{"compound": "PdP₂", "space_group": "C2/c", "method": "r2SCAN", "unit cell volume (Z = 4) [Å³]": 201.9, "volume per atom [Å³]": 16.83}
{"compound": "Cr₅B₄", "space_group": "Immm", "method": "r2SCAN", "cell volume [Å³]": 157.3, "number of formula units Z": 2}
{"compound": "RuFe₃Zr₂", "space_group": "P6₃/mmc", "method": "r2SCAN", "cell volume V [Å³]": 184.4, "number of atoms in the cell": 12}
{"compound": "rock-salt VC", "space_group": "Fm3̄m", "method": "SCAN", "volume of the conventional unit cell (8 atoms) [Å³]": 71.18}
{"compound": "rhombohedral perovskite CuLaO₃", "method": "PBEsol", "unit cell volume (hexagonal axes, Z = 6) [Å³]": 338.1}
{"compound": "orthorhombic AlGdO₃", "method": "r2SCAN", "cell volume (20 atoms) [Å³]": 207.2, "volume per atom [Å³]": 10.36}
{"compound": "AlHgCl₄", "space_group": "P1̄", "method": "r2SCAN+D4", "cell volume (12 atoms) [Å³]": 326.3}
{"compound": "BiSc₂SbTe₆", "space_group": "Cm", "method": "HSE06+D3", "unit cell volume [Å³]": 645.8, "number of formula units Z": 2}
{"compound": "C15 LaNi2", "space_group": "Fd-3m", "method": "rVV10", "unit-cell volume [Å³]": 413.0, "number of formula units Z": 8, "volume per atom [Å³]": 17.21}
{"compound": "Cu₂AuLa", "space_group": "R3m", "method": "PBEsol", "unit cell volume (hexagonal axes, Z = 3) [Å³]": 235.2}
{"compound": "TaFe2", "space_group": "P63/mmc", "method": "LDA", "unit cell volume [Å³]": 143.6, "number of atoms in the cell": 12, "volume per atom [Å³]": 11.97}
{"compound": "ZrS₂", "space_group": "Fm3̄m", "method": "PBEsol", "conventional cell volume (12 atoms) [Å³]": 237.0, "volume per atom [Å³]": 19.75}
{"compound": "NaCeC₂O₆", "space_group": "Pmc2₁", "method": "r2SCAN", "volume of the conventional unit cell (20 atoms) [Å³]": 234.8}
{"compound": "rock-salt LaSb", "method": "r2SCAN", "unit cell volume (Z = 4) [Å³]": 282.4}
{"compound": "Sr₂Li₁₇", "space_group": "R3̄m", "method": "r2SCAN", "unit cell volume (hexagonal axes, 57 atoms) [Å³]": 1432}
{"compound": "RuTiSi", "space_group": "P6̄2m", "method": "SevenNet-0 (machine-learned potential)", "cell volume V [Å³]": 129.1, "number of atoms in the cell": 9}
{"compound": "NbZr₂TiSi₄", "space_group": "Pmm2", "method": "PBE", "unit cell volume (8 atoms) [Å³]": 133.5}
{"compound": "Pt₄Ti₂ZrSi₄", "space_group": "Imm2", "method": "PET-OMat-S (machine-learned potential)", "conventional cell volume [Å³]": 348.4, "number of atoms in the cell": 22}
{"compound": "Hg₂CdMgTe₄", "space_group": "P4mm", "method": "r2SCAN", "unit cell volume [Å³]": 225.1, "number of formula units Z": 1, "volume per atom [Å³]": 28.13}
{"compound": "AuUSi", "space_group": "P6̄m2", "method": "r2SCAN", "volume of the conventional unit cell (Z = 1) [Å³]": 63.87}
{"compound": "IrRhCdIn", "space_group": "F-43m", "method": "PBEsol", "cell volume [Å³]": 259.5, "number of formula units Z": 4}
{"compound": "Be₂SeS", "space_group": "Cmmm", "method": "WC", "volume of the conventional unit cell (16 atoms) [Å³]": 260.8, "volume per atom [Å³]": 16.30}
{"compound": "ZnPbS₂", "space_group": "I4̄2d", "method": "optPBE-vdW", "unit cell volume (16 atoms) [Å³]": 393.9}
{"compound": "Sn₂FeGe", "space_group": "P4₂/mnm", "method": "r2SCAN", "unit cell volume (16 atoms) [Å³]": 336.5}